- LiMgN (Pnma, no. 62): r2SCAN meta-GGA mass density 2.43 g cm⁻³, decomposition energy ΔE_d (compound minus competing phases) -63 meV atom⁻¹, cohesive energy E_c 3.47 eV atom⁻¹ [experiment: LiMgN (antifluorite type): density = 2.41 g/cm³]
- VRh2Pt (Ama2, no. 40): r2SCAN meta-GGA interband imaginary permittivity ε″ at 0.5 eV 74, interband imaginary permittivity ε″ at 0.75 eV 55, interband imaginary permittivity ε″ at 1 eV 49, interband imaginary permittivity ε″ at 1.25 eV 49, interband imaginary permittivity ε″ at 1.5 eV 56, interband imaginary permittivity ε″ at 2 eV 68
- TiAuZn2, (110)-cut slab, film thickness ~9 Å: HSEsol N(E) within ~0.2 eV of E_F 0.407 states/eV per atom
- Hf4Sn2Bi3Sb3 (Fmm2, no. 42): DFT (PBEsol) formation enthalpy -0.27 eV atom⁻¹
- LuCuO2 (R-3m, no. 166), ε_biax = +2% in the (10-10) plane, all other strains zero: MS0 strain-induced change in total energy 10.29 meV atom⁻¹, mean in-plane stress (negative in compression) 6.845 GPa
- tetragonal perovskite SrSnO3, free carriers (electrons): r2SCAN + spin-orbit coupling peak thermoelectric power factor per relaxation time at 300 K 2.3 ×10¹⁰ W/(m K² s), peak thermoelectric power factor per relaxation time at 600 K 6.4 ×10¹⁰ W/(m K² s), peak thermoelectric power factor per relaxation time at 900 K 12 ×10¹⁰ W/(m K² s)
- Ag2PdO2 (Immm, no. 71), geometry: r2SCAN: CAM-B3LYP calculated minimum vertical gap between the valence and conduction bands 5.36 eV
- Co6NiAs4 (P-6m2, no. 187): r2SCAN meta-GGA formation enthalpy -0.04 eV atom⁻¹